At the r²SCAN level, TlPbTiTaS6 [P21/m] shows a cell volume per atom of 22.9 A^3/atom.
According to r²SCAN+rVV10, Tb5CuBi3 [P-62m] has an average Bader volume of Tb of 20.0 Å³, an average Bader volume of Cu of 22.0 Å³ and an average Bader volume of Bi of 38.2 Å³.
According to HSE, Ge3Si13 [P1] has a computed min. direct gap of 1.42 eV and a computed E_gap with SO coupling of 1.07 eV.
At the HSE06 with spin–orbit coupling level, a ZnSTe (Te fraction 0.9375)/MgSTe (Te fraction 0.4375) heterostructure, strained to ZnTe (001) shows a conduction band offset (MgS0.5625Te0.4375 relative to ZnS0.0625Te0.9375) of 0.095 eV, a valence band offset (ZnS0.0625Te0.9375 relative to MgS0.5625Te0.4375) of 0.945 eV, a computed band gap E_g of ZnS0.0625Te0.9375 of 1.888 eV and a computed band gap E_g of MgS0.5625Te0.4375 of 2.927 eV.
According to r²SCAN+rVV10, Cs2Sc2HfSe6 [C2/m] has a ΔH_f of -1.82 eV/atom.
At the r²SCAN level, Sr3AuGe3 [C2/m] shows a DOS at the Fermi level of 0.30 per eV per atom.
At the r²SCAN+rVV10 level, SiTe2 [P21/c] shows a ΔH_f of -0.07 eV/atom.
According to r²SCAN, V2NiCu [P4/mmm] has a cell volume per atom of 11.9 A^3/atom.